DFT results

Crystal  Symmetry  Functional  Remark  Result
CoMgLiH6  P4/nmm  r²SCAN  -  unit-cell volume (18 atoms) 128.7 Å³
TaNaOCl4  C2/m  MACE-MPA-0+D3(BJ) (machine-learned potential)  -  unit-cell volume 316.2 Å³; number of atoms in the cell 14
Pt2Nb3TiTa2  C2  MACE-MPA-0 (machine-learned potential)  -  unit-cell volume (Z = 2) 274.0 Å³
YAuIn2  I4/mmm  r²SCAN  -  unit-cell volume (16 atoms) 368.0 Å³; volume per atom 23.00 Å³
H7O17K3S4  P1  r²SCAN+rVV10  -  unit-cell volume (Z = 1) 365.2 Å³
TiSi2O6  P-31m  r²SCAN  -  unit-cell volume 77.48 Å³; number of atoms in the cell 9
ZnHg2Se3  I-4m2  Stillinger-Weber (force field)  -  unit-cell volume (Z = 2) 314.7 Å³
PbPdLa  P-62m  r²SCAN  -  unit-cell volume 225.4 Å³; number of atoms in the cell 9
Be2MgS3  Cc  r²SCAN+rVV10  -  unit-cell volume (24 atoms) 402.2 Å³; volume per atom 16.76 Å³
bixbyite-type Fe2O3  -  r²SCAN+U  -  unit-cell volume (80 atoms) 836.0 Å³
CoBaN  Cmcm  r²SCAN  -  unit-cell volume 257.5 Å³; number of atoms in the cell 12
In2SiO  R-3m  HSE06  -  unit-cell volume (hexagonal axes, Z = 6) 456.7 Å³; volume per atom 19.03 Å³
ZnCd2SSe2  Imm2  r²SCAN+SOC  -  unit-cell volume (12 atoms) 305.0 Å³
ZrHfO4  P-4m2  GGA-PBEsol  -  unit-cell volume (6 atoms) 65.66 Å³
In5Pd6Zr  Immm  r²SCAN  -  unit-cell volume 423.4 Å³; number of formula units Z 2; volume per atom 17.64 Å³
Ti2BiKO6  Fm-3m  r²SCAN  -  unit-cell volume (40 atoms) 471.4 Å³
Os5Ta2TiB2  P4/mbm  GGA-PBE  -  unit-cell volume 267.8 Å³; number of atoms in the cell 20
NbFeBa2O6  I4/mmm  PET-OMat-S (machine-learned potential)  -  unit-cell volume 277.4 Å³; number of atoms in the cell 20
Zr5SSe9  P3m1  rVV10  -  unit-cell volume (15 atoms) 386.2 Å³
In4Fe  Im-3m  LDA  -  unit-cell volume 212.8 Å³; number of atoms in the cell 10
Pb2SeTe  Pmc2_1  CHGNet 0.3.0 (machine-learned potential)  -  unit-cell volume 271.6 Å³; number of atoms in the cell 8; volume per atom 33.95 Å³
Os2NbMgC4  P4mm  GGA-PBE  -  unit-cell volume (Z = 1) 95.82 Å³; volume per atom 11.98 Å³
CuTiHf  P4/nmm  vdW-DF2  -  unit-cell volume (Z = 2) 108.3 Å³; volume per atom 18.05 Å³
Hg7ZnSe3Te5  R3m  GGA-PBEsol  -  unit-cell volume (hexagonal axes, 48 atoms) 1518 Å³; volume per atom 31.63 Å³
Ba2SrLa3Ca6  I4mm  GGA-PBEsol  -  unit-cell volume 1020 Å³; number of atoms in the cell 24; volume per atom 42.49 Å³
grattarolaite (Fe3PO7)  -  PET-OMat-S (machine-learned potential)  not the ground state  unit-cell volume (hexagonal axes, 33 atoms) 400.7 Å³; volume per atom 12.14 Å³
NbYSi4  I4/mmm  AM05  -  unit-cell volume 218.1 Å³; number of formula units Z 2
ZrHfCB  P4/mmm  LDA  -  unit-cell volume 51.79 Å³; number of formula units Z 1
Cd2SnGeAs4  I-42m  r²SCAN  -  unit-cell volume 428.7 Å³; number of atoms in the cell 16; volume per atom 26.80 Å³
Mn7SiO12  I4_1/acd  PBE0  -  unit-cell volume (Z = 8) 1661 Å³
Hg4CdTe5  I-4  PET-OMAD-S (machine-learned potential)  -  unit-cell volume (20 atoms) 691.4 Å³
ZnCd3O4  Imm2  MACE-MPA-0 (machine-learned potential)  -  unit-cell volume (16 atoms) 239.9 Å³